First-principles data

rock-salt ThN (Fm-3m); optB86b-vdW; formation energy from the elements -1.75 eV/atom [experiment: formation enthalpy -93.5 kcal/mol, or -2.03 eV/atom (single crystal, 298 K)]
CuInI$_4$ (No. 12); rev-vdW-DF2; formation energy from the elements -0.61 eV/atom
Sc$_3$MgZr$_2$ (No. 123); r2SCAN; formation energy from the elements 0.00 eV/atom
Y$_3$Au$_5$ (No. 189); r2SCAN; formation energy from the elements -0.88 eV/atom
RbNaPtH$_6$ (No. 149); r2SCAN; formation energy from the elements -0.39 eV/atom
CrMnAsF (No. 10); r2SCAN+rVV10; formation energy from the elements -1.23 eV/atom
Rb2CuCl3 (I4/mmm); PBEsol; formation energy from the elements -1.28 eV/atom
Ba$_2$HfTiRh$_2$As$_4$ (No. 21); LDA; formation energy from the elements -1.02 eV/atom
CoFeAs (No. 129); PBEsol; formation energy from the elements -0.17 eV/atom
LaTiSiO$_4$N (No. 9); r2SCAN+rVV10; formation energy from the elements -2.98 eV/atom
Cs$_2$Hg$_2$NpSe$_5$ (No. 13); r2SCAN+rVV10; formation energy from the elements -1.12 eV/atom
Pb$_2$SbCl (No. 166); HSE06; formation energy from the elements -0.46 eV/atom
Ba$_5$Sb$_2$Te (No. 63); r2SCAN+rVV10; formation energy from the elements -1.33 eV/atom
Hf$_6$CoSe$_2$ (No. 189); HSE06; formation energy from the elements -0.59 eV/atom
Zn$_2$HgTe$_3$ (No. 1); r2SCAN; formation energy from the elements -0.30 eV/atom
Mg$_2$FeRh$_5$B$_2$ (No. 127); r2SCAN; formation energy from the elements -0.56 eV/atom